| compound | symmetry | functional | result | expt. |
|---|---|---|---|---|
| Cs2FeH5 | C2/m | DFT-r2SCAN | density 3.83 g/cm³; cohesive energy 2.31 eV/atom | - |
| TiSi2 | I4/mcm | DFT-PBEsol | density 3.674 g/cm³; mean distance to the nearest neighbour 2.598 Å; lattice constant a 6.096 Å; lattice constant c 5.063 Å; mean distance from the Si site to its 5 nearest neighbours 2.638 Å | TiSi2 (orthorhombic, pseudo-tetragonal): density 3.85 g/cm³ (X-ray density) |
| Al2Ge | I4/mcm | DFT-PBEsol | density 3.864 g/cm³; mean distance to the nearest neighbour 2.712 Å; lattice constant a 5.415 Å; lattice constant c 7.422 Å; mean distance from the Al site to its 15 nearest neighbours 3.260 Å | - |
| Ca5Se4I2 | R3m | r²SCAN+rVV10 | density 3.96 g/cm³; energy above competing phases 27 meV/atom; cohesive energy 4.43 eV/atom | - |
| NaAl5Ge | I4/mmm | r²SCAN+rVV10 | density 3.05 g/cm³; energy above competing phases 49 meV/atom; cohesive energy 3.48 eV/atom; states at Fermi level 0.33 per eV per atom | - |
| layered lithium cobalt oxide | R-3m | DFT-PBEsol | density 5.149 g/cm³; mean distance to the nearest neighbour 1.951 Å; lattice constant a 2.815 Å; lattice constant c 13.80 Å; mean distance from the Co site to its 6 nearest neighbours 1.908 Å | density 5.06 g/cm³ (α-NaFeO2 type, theoretical density of the crystal), a = 2.814, c = 14.052 Å (α-NaFeO2 type) |
| Sr2NiOsO6 | I4/m | r²SCAN+U | density 7.11 g/cm³; energy above competing phases -29 meV/atom; states at Fermi level 0.44 per eV per atom | - |
| SrY3As3 | P4/mmm | r²SCAN+rVV10 | density 4.80 g/cm³; energy above competing phases 52 meV/atom; cohesive energy 4.97 eV/atom; states at Fermi level 0.33 per eV per atom | - |
| LuYN2 | R-3m | DFT-r2SCAN | density 8.68 g/cm³; energy above competing phases 8 meV/atom; cohesive energy 6.51 eV/atom | - |
| Cd2AuScTe4 | R3m | DFT-r2SCAN | density 5.85 g/cm³; cohesive energy 3.02 eV/atom | - |
| MgSnI4 | C2/m | r²SCAN+rVV10 | density 4.78 g/cm³; energy above competing phases 15 meV/atom; cohesive energy 2.71 eV/atom | - |
| IrReAs2Te2 | P-1 | r²SCAN+rVV10 | density 10.73 g/cm³; cohesive energy 4.76 eV/atom | - |